{"formula": "cubic GaSb", "case": "substitutional Er on the Ga site, in the growth that favours it most", "xc": "r2SCAN+rVV10 with HSE06 band edges", "defect formation energy ΔH_D,q (q = +2, E_F = E_V) [eV]": 2.75, "defect formation energy ΔH_D,q (q = 0, E_F = E_V) [eV]": 2.22, "defect formation energy ΔH_D,q (q = -1, E_F = E_V) [eV]": 3.29, "defect formation energy ΔH_D,q (q = -2, E_F = E_V) [eV]": 4.50}
{"formula": "thallium silver indium bromide TlAg2InBr6", "sg": "R3", "xc": "DFT-HSE06", "calculated energy band gap [eV]": 2.67}
{"formula": "TiZrCGe", "sg": "P-6m2", "xc": "DFT-r2SCAN", "resistivity ρ at 300 K [μΩ·cm]": 31.6}
{"formula": "magnesium boride MgB", "sg": "R-3m", "case": "neutral native B interstitial, 52-atom cell, B-rich", "xc": "MACE-MPA-0 (machine-learned potential)", "defect formation energy [eV]": 1.35}
{"formula": "Ta0.9Nb0.1O2.5/GaN", "xc": "r2SCAN with hybrid band edges", "remark": "a learned potential made the glass; this method failed a lab check: barrier for electrons", "conduction band discontinuity (barrier for electrons) [eV]": 1.037}
{"formula": "nickel manganese fluoride NiMn2F6", "sg": "R3", "xc": "r2SCAN+U", "largest local moment [μB]": 4.26, "μ_0M [T]": 0.19, "energetic preference for ferromagnetism over the lowest-lying alternative ordering [meV per magnetic atom]": -15}
{"formula": "intermetallic Nb3Fe8Ga", "sg": "P3m1", "xc": "DFT-r2SCAN", "relative change in magnetic moment per unit volumetric strain, (dM/M)/(dV/V)": 1.38, "bulk modulus of elasticity [GPa]": 160}
{"formula": "intermetallic Y4Rh2In5", "sg": "P2/m", "xc": "DFT-r2SCAN", "imaginary part of the dielectric constant due to interband transitions at 0.5 eV": 95, "imaginary part of the dielectric constant due to interband transitions at 0.75 eV": 56, "imaginary part of the dielectric constant due to interband transitions at 1 eV": 40, "imaginary part of the dielectric constant due to interband transitions at 1.25 eV": 30, "imaginary part of the dielectric constant due to interband transitions at 1.5 eV": 24, "imaginary part of the dielectric constant due to interband transitions at 2 eV": 14}